First-principles data

We ran r²SCAN+rVV10 on germanous oxide (GeO) in Pca2$_1$ (T = 300 K) and found that its frequency below which heat is carried (50%) is 48 cm-1 and its frequency below which heat is carried (90%) is 101 cm-1.
We ran r2SCAN on GaLa$_3$O$_6$ in Cmc2$_1$ (T = 600 K) and found that its frequency below which heat is carried (50%) is 46 cm-1 and its frequency below which heat is carried (90%) is 142 cm-1.
When CdHgS$_2$ in R3m (T = 300 K) is calculated with r²SCAN+rVV10, the frequency below which heat is carried (50%) is 47 cm-1 and the frequency below which heat is carried (90%) is 116 cm-1.
When B$_2$CaO$_6$Pt in R-3 (T = 600 K) is calculated with r2SCAN, the frequency below which heat is carried (50%) is 85 cm-1 and the frequency below which heat is carried (90%) is 182 cm-1.
We ran r2SCAN on BaLaGa3O7 in Cmm2 (at 300 K) and found that its frequency below which heat is carried (50%) is 49 cm-1 and its frequency below which heat is carried (90%) is 318 cm-1.
When Ca4OCl6 in P63mc (at 300 K) is calculated with r2SCAN, the frequency below which heat is carried (50%) is 43 cm-1 and the frequency below which heat is carried (90%) is 194 cm-1.
We ran r2SCAN on CaCuGeO₄·H₂O in P2₁/c (at 600 kelvin) and found that its frequency below which heat is carried (50%) is 63 cm-1 and its frequency below which heat is carried (90%) is 158 cm-1.
When Mg$_3$N$_3$W in Cmcm (T = 300 K) is calculated with r2SCAN, the frequency below which heat is carried (50%) is 72 cm-1 and the frequency below which heat is carried (90%) is 230 cm-1.
When CrO$_8$RbS$_2$ in P-3 (T = 300 K) is calculated with r²SCAN+U, the frequency below which heat is carried (90%) is 327 cm-1.
We ran r²SCAN+rVV10 on CaP$_4$Sr$_2$ in Fdd2 (T = 300 K) and found that its frequency below which heat is carried (50%) is 43 cm-1 and its frequency below which heat is carried (90%) is 102 cm-1.
When magnesium chromate(VI) (MgCrO$_4$) in C2/m (T = 300 K) is calculated with r2SCAN, the frequency below which heat is carried (50%) is 113 cm-1 and the frequency below which heat is carried (90%) is 330 cm-1.
We ran r2SCAN on plumbic oxide (PbO$_2$) in I4$_1$/amd (T = 300 K) and found that its frequency below which heat is carried (50%) is 60 cm-1 and its frequency below which heat is carried (90%) is 373 cm-1.
We ran r2SCAN on scheelite-type YVO4 in I41/a (at 600 K) and found that its frequency below which heat is carried (50%) is 91 cm-1 and its frequency below which heat is carried (90%) is 287 cm-1.
When AsCdGePSn in P1 (T = 600 K) is calculated with r2SCAN, the frequency below which heat is carried (50%) is 37 cm-1 and the frequency below which heat is carried (90%) is 86 cm-1.
We ran r2SCAN on In$_2$N$_2$Sr in P6$_3$/mmc (T = 600 K) and found that its frequency below which heat is carried (50%) is 75 cm-1 and its frequency below which heat is carried (90%) is 158 cm-1.
We ran r2SCAN on CuAl3Se5 in P1 (at 600 K) and found that its frequency below which heat is carried (50%) is 31 cm-1 and its frequency below which heat is carried (90%) is 59 cm-1.